compound; space group; theory; electron mass within layers [m_e]; electron density of states mass [m_e]; effective density of conduction states at 300 K [per cm³]; distance to the next conduction band of its spin [eV]; distance to the conduction bottom of the other spin [eV]; hole mass [m_e]
Sn2VF8; C2/m; r²SCAN+U+rVV10; 40; 20; 2.2e+21; 0.00; 0.72; 3.6